Computed values

crystal & symmetry & functional & cell volume [Å³] & number of atoms in the cell \\
\hline
WTiSi$_{4}$ & No. 129 & HSE06 & 163.7 & 12 \\